| compound | symmetry | functional | total magnetic moment per formula unit [μB] |
|---|---|---|---|
| KGaSb4 (potassium gallium antimonide) | No. 62 | HSE06 | 0.00 |